First-principles data

Within Boltzmann equation in r2SCAN+rVV10, Na2AgSb (Cmcm, no. 63) (temperature: 300) is found to have a κl,avg (300 K, phonon BTE, r2SCAN) of 1.40 W/mK, a lowest directional κL at 300 K (r2SCAN, phonon BTE) of 1.12 W/mK, a highest-to-lowest directional ratio of lattice thermal conductivity κl at 300 K obtained by solving the BTE with r2SCAN force constants of 1.67, an average phonon linewidth-to-frequency ratio at 300 K from the Boltzmann transport equation with r2SCAN of 3.77 % and a relative coherence contribution to the lattice thermal conductivity at 300 K (BTE, r2SCAN) of 8.33 %.

Within Boltzmann equation in r2SCAN+rVV10, AgInTeSe (Cc, no. 9) (temperature: 300) is found to have a κl,avg (300 K, phonon BTE, r2SCAN) of 0.93 W/mK, a lowest directional κL at 300 K (r2SCAN, phonon BTE) of 0.87 W/mK, a highest-to-lowest directional ratio of lattice thermal conductivity κl at 300 K obtained by solving the BTE with r2SCAN force constants of 1.20, an average phonon linewidth-to-frequency ratio at 300 K from the Boltzmann transport equation with r2SCAN of 6.74 % and a relative coherence contribution to the lattice thermal conductivity at 300 K (BTE, r2SCAN) of 10.86 %.

Ag2AuGe2Si3P6 (I-42m) (temperature: 300) was studied in Boltzmann equation in r2SCAN, where its κl,avg (300 K, phonon BTE, r2SCAN) equals 0.74 W/mK, its lowest directional κL at 300 K (r2SCAN, phonon BTE) equals 0.74 W/mK, its highest-to-lowest directional ratio of lattice thermal conductivity κl at 300 K obtained by solving the BTE with r2SCAN force constants equals 1.02, its average phonon linewidth-to-frequency ratio at 300 K from the Boltzmann transport equation with r2SCAN equals 4.62 % and its relative coherence contribution to the lattice thermal conductivity at 300 K (BTE, r2SCAN) equals 30.93 %.

ordered Mg0.75Zn0.25Te (I-42m, no. 121) (temperature: 300) was studied in Boltzmann equation in r2SCAN+rVV10, where its κl,avg (300 K, phonon BTE, r2SCAN) equals 11.06 W/mK, its lowest directional κL at 300 K (r2SCAN, phonon BTE) equals 10.89 W/mK, its highest-to-lowest directional ratio of lattice thermal conductivity κl at 300 K obtained by solving the BTE with r2SCAN force constants equals 1.02, its average phonon linewidth-to-frequency ratio at 300 K from the Boltzmann transport equation with r2SCAN equals 0.96 % and its relative coherence contribution to the lattice thermal conductivity at 300 K (BTE, r2SCAN) equals 0.87 %.

Within Boltzmann equation in r2SCAN, SrLaMgTaO6 (P2_1, no. 4) (temperature: 300) is found to have a κl,avg (300 K, phonon BTE, r2SCAN) of 3.80 W/mK, a κ_lat along the lowest-conductivity axis (T = 300 K, r²SCAN) of 3.68 W/mK, a r2SCAN anisotropy ratio (max/min) of the lattice thermal conductivity κL at 300 K of 1.09, a mean phonon Γ/ω (r2SCAN, 300 K) of 2.7 % and a relative coherence contribution to the lattice thermal conductivity at 300 K (BTE, r2SCAN) of 12.41 %.

Mg2BeTeSe2 (Imm2, no. 44) (temperature: 300) was studied in Boltzmann equation in r2SCAN+rVV10, where its κl,avg (300 K, phonon BTE, r2SCAN) equals 16.72 W/mK, its vdW-corrected r2SCAN phonon thermal conductivity κph in the direction of poorest heat conduction at 300 K equals 14.6 W/mK, its highest-to-lowest directional ratio of lattice thermal conductivity κl at 300 K obtained by solving the BTE with r2SCAN force constants equals 1.40, its average phonon linewidth-to-frequency ratio at 300 K from the Boltzmann transport equation with r2SCAN equals 0.59 % and its relative coherence contribution to the lattice thermal conductivity at 300 K (BTE, r2SCAN) equals 0.41 %.

BiCdTeI3 (P3m1, no. 156) (temperature: 300) was studied in Boltzmann equation in r2SCAN+rVV10, where its κl,avg (300 K, phonon BTE, r2SCAN) equals 1.14 W/mK, its lowest directional κL at 300 K (r2SCAN, phonon BTE) equals 0.35 W/mK, its highest-to-lowest directional ratio of lattice thermal conductivity κl at 300 K obtained by solving the BTE with r2SCAN force constants equals 4.42, its average phonon linewidth-to-frequency ratio at 300 K from the Boltzmann transport equation with r2SCAN equals 4.59 % and its relative coherence contribution to the lattice thermal conductivity at 300 K (BTE, r2SCAN) equals 6.73 %.

PbSn3Se4 (Pm, no. 6) (temperature: 300) was studied in Boltzmann equation in r2SCAN+rVV10, where its κl,avg (300 K, phonon BTE, r2SCAN) equals 1.21 W/mK, its lowest directional κL at 300 K (r2SCAN, phonon BTE) equals 0.61 W/mK, its highest-to-lowest directional ratio of lattice thermal conductivity κl at 300 K obtained by solving the BTE with r2SCAN force constants equals 3.16, its average phonon linewidth-to-frequency ratio at 300 K from the Boltzmann transport equation with r2SCAN equals 2.26 % and its relative coherence contribution to the lattice thermal conductivity at 300 K (BTE, r2SCAN) equals 7.28 %.